First-principles data

| compound | space group | expt. | functional | result |
|---|---|---|---|---|
| Li10N3Cl | P-6m2 | - | DFT-r2SCAN | dE_g/dP 49.1 meV/GPa; calculated change in band gap per unit volumetric strain -2.18 eV; calculated V(∂Eg^dir/∂V) -0.21 eV; modulus of hydrostatic compression 44.5 GPa |
| CuAuF5 | C2/c | - | r2SCAN+rVV10 | dE_g/dP -80.5 meV/GPa; calculated change in band gap per unit volumetric strain 2.11 eV; calculated V(∂Eg^dir/∂V) 1.67 eV; d ln M/d ln V 0.02; modulus of hydrostatic compression 26.2 GPa |
| Ba2ZnIrO6 | Fm-3m | - | DFT-r2SCAN | dE_g/dP -5.2 meV/GPa; calculated change in band gap per unit volumetric strain 0.72 eV; calculated V(∂Eg^dir/∂V) 0.72 eV; d ln M/d ln V 0.15; modulus of hydrostatic compression 140 GPa |
| ScAlCO | R-3m, rhombohedral | - | DFT-r2SCAN | dE_g/dP -2.1 meV/GPa; calculated change in band gap per unit volumetric strain 0.40 eV; calculated V(∂Eg^dir/∂V) -1.80 eV; modulus of hydrostatic compression 185 GPa |
| Rb4P2S6·6H2O | P21/c | - | DFT-r2SCAN | dE_g/dP 137 meV/GPa; calculated change in band gap per unit volumetric strain -2.33 eV; calculated V(∂Eg^dir/∂V) -2.40 eV; modulus of hydrostatic compression 17.0 GPa |
| BaCo2(PO4)2·H2O | C2, monoclinic | - | r2SCAN+U | dE_g/dP -8.0 meV/GPa; calculated change in band gap per unit volumetric strain 0.57 eV; d ln M/d ln V 0.01; modulus of hydrostatic compression 71.1 GPa |
| CaLaFeCrO6 | Pc, monoclinic | - | r2SCAN+U | dE_g/dP -2.9 meV/GPa; calculated change in band gap per unit volumetric strain 0.54 eV; calculated V(∂Eg^dir/∂V) 0.57 eV; d ln M/d ln V 0.20; modulus of hydrostatic compression 186 GPa |
| Cu2ZnF6 | Pnnm, orthorhombic | - | DFT-r2SCAN | dE_g/dP -47.7 meV/GPa; calculated change in band gap per unit volumetric strain 2.48 eV; calculated V(∂Eg^dir/∂V) 2.82 eV; d ln M/d ln V 0.00; modulus of hydrostatic compression 51.9 GPa |
| TeO2 | Fdd2 | TeO2 (tetragonal, P41212): bulk modulus = 47.35 GPa (298 K, adiabatic, Hill average from single-crystal constants, ultrasonic pulse) | DFT-r2SCAN | dE_g/dP -22.9 meV/GPa; calculated change in band gap per unit volumetric strain 0.76 eV; calculated V(∂Eg^dir/∂V) -0.75 eV; modulus of hydrostatic compression 33.3 GPa |
| CsSr2Nb3O10 | P4/mmm, tetragonal | - | DFT-r2SCAN | dE_g/dP -4.1 meV/GPa; calculated change in band gap per unit volumetric strain 0.36 eV; modulus of hydrostatic compression 87.2 GPa |
| C8H10BaN4O8 | P-1 | - | r2SCAN+rVV10 | dE_g/dP -35.7 meV/GPa; calculated change in band gap per unit volumetric strain 1.04 eV; calculated V(∂Eg^dir/∂V) 1.04 eV; modulus of hydrostatic compression 29.2 GPa |
| MgHgTe2 | I-42d, tetragonal | - | r2SCAN+rVV10 | dE_g/dP 89.8 meV/GPa; calculated change in band gap per unit volumetric strain -3.64 eV; calculated V(∂Eg^dir/∂V) -3.64 eV; modulus of hydrostatic compression 40.6 GPa |
| Sr2MnN3 | Cmce, orthorhombic | - | DFT-r2SCAN | dE_g/dP 2.5 meV/GPa; calculated change in band gap per unit volumetric strain -0.24 eV; calculated V(∂Eg^dir/∂V) -0.24 eV; d ln M/d ln V 0.44; modulus of hydrostatic compression 95.6 GPa |
| CaIr2O6 | P-31m, trigonal | - | DFT-r2SCAN | dE_g/dP -12.8 meV/GPa; calculated change in band gap per unit volumetric strain 1.24 eV; calculated V(∂Eg^dir/∂V) 0.89 eV; d ln M/d ln V 0.29; modulus of hydrostatic compression 96.9 GPa |
| Cs3RuO3 | Cmcm, orthorhombic | - | r2SCAN+rVV10 | dE_g/dP -2.7 meV/GPa; calculated change in band gap per unit volumetric strain 0.09 eV; calculated V(∂Eg^dir/∂V) 0.07 eV; d ln M/d ln V 0.09; modulus of hydrostatic compression 31.7 GPa |
| Al2Te3 (aluminum telluride) | Cc, monoclinic | - | r2SCAN+rVV10 | dE_g/dP -102 meV/GPa; calculated change in band gap per unit volumetric strain 3.08 eV; calculated V(∂Eg^dir/∂V) 2.53 eV; modulus of hydrostatic compression 30.3 GPa |
| Na2CuSi4O10 | P-1, triclinic | - | DFT-r2SCAN | dE_g/dP 8.6 meV/GPa; calculated change in band gap per unit volumetric strain -0.41 eV; calculated V(∂Eg^dir/∂V) -0.20 eV; d ln M/d ln V 0.01; modulus of hydrostatic compression 47.5 GPa |
| BaInAlTe4 | P4/nbm, tetragonal | - | r2SCAN+rVV10 | dE_g/dP -10.0 meV/GPa; calculated change in band gap per unit volumetric strain 0.24 eV; calculated V(∂Eg^dir/∂V) -0.03 eV; modulus of hydrostatic compression 24.0 GPa |
| CuH3IO6·H2O | P2_12_12_1, orthorhombic | - | r2SCAN+rVV10 | dE_g/dP -35.4 meV/GPa; calculated change in band gap per unit volumetric strain 1.56 eV; calculated V(∂Eg^dir/∂V) 1.42 eV; d ln M/d ln V -0.01; modulus of hydrostatic compression 43.9 GPa |
| YAuSe2 | Ima2 | - | DFT-r2SCAN | dE_g/dP -110 meV/GPa; calculated change in band gap per unit volumetric strain 5.25 eV; calculated V(∂Eg^dir/∂V) 2.20 eV; modulus of hydrostatic compression 47.7 GPa |
| Bi2InO4F | C2/m | - | DFT-r2SCAN | dE_g/dP -2.3 meV/GPa; calculated change in band gap per unit volumetric strain 0.22 eV; calculated V(∂Eg^dir/∂V) 0.16 eV; modulus of hydrostatic compression 93.1 GPa |
| Mg2ZnNiO4 | P2/m, monoclinic | - | r2SCAN+U | dE_g/dP 36.6 meV/GPa; calculated change in band gap per unit volumetric strain -6.73 eV; calculated V(∂Eg^dir/∂V) -7.00 eV; d ln M/d ln V -0.01; modulus of hydrostatic compression 184 GPa |
| NaCaVO4 | Cmcm, orthorhombic | - | DFT-r2SCAN | dE_g/dP 3.5 meV/GPa; calculated change in band gap per unit volumetric strain -0.28 eV; calculated V(∂Eg^dir/∂V) -0.26 eV; modulus of hydrostatic compression 79.6 GPa |
| La3AsO3 | R-3, rhombohedral | - | DFT-r2SCAN | dE_g/dP -9.3 meV/GPa; calculated change in band gap per unit volumetric strain 0.77 eV; calculated V(∂Eg^dir/∂V) 0.75 eV; modulus of hydrostatic compression 82.6 GPa |